DFT results

compound; symmetry; method; remark; result; experiment
Ti2SSe3; Pm; r²SCAN+rVV10; -; "density 4.698 g/cm3; mean distance to the closest neighbouring atom 2.483 Å; a 6.043 Å; lattice parameter b 3.510 Å; cell length c 6.078 Å; angle β between the conventional lattice vectors a and c 90.07 deg"; -
barium tungsten sulfide (Ba2WS5); Pnma; r2SCAN; -; "density 4.69 g/cm3; crystal binding energy relative to isolated atoms 4.90 eV atom⁻¹"; -
Mg2ZrB4O10; Pc; r2SCAN; -; "density 4.02 g/cm3; formation energy with respect to competing phases 22 meV/atom; crystal binding energy relative to isolated atoms 6.58 eV atom⁻¹"; -
Sc2B4O9; C2; r2SCAN; -; "density 2.71 g/cm3; formation energy with respect to competing phases 100 meV/atom; crystal binding energy relative to isolated atoms 6.83 eV atom⁻¹"; -
aluminum carbide (Al3C2); P-3m1; r2SCAN; -; "density 2.92 g/cm3; formation energy with respect to competing phases 34 meV/atom; crystal binding energy relative to isolated atoms 5.37 eV atom⁻¹; total DOS at the Fermi energy 0.04 per eV per atom"; -
a-Si0.55Ca0.3Mg0.15O1.55; -; r²SCAN+rVV10; a learned potential made the glass; "density 2.765 g/cm3; Young's modulus of elasticity 79.785 GPa; mean coordination of the cations 4.775; average bond length d_avg 1.984 Å; formation energy per atom -3.124 eV atom⁻¹"; -
MoS2 (molybdenum disulphide); P-62c; rev-vdW-DF2; -; "density 4.75 g/cm3; formation energy with respect to competing phases 13 meV/atom"; MoS2 (2H1, P63/mmc): density = 4.998 g/cm³ (calculated from cell data, X-ray)
copper tin oxide (CuSn2O3); P21/c; r²SCAN+rVV10; -; "density 7.08 g/cm3; formation energy with respect to competing phases 70 meV/atom; crystal binding energy relative to isolated atoms 4.67 eV atom⁻¹; total DOS at the Fermi energy 0.08 per eV per atom"; -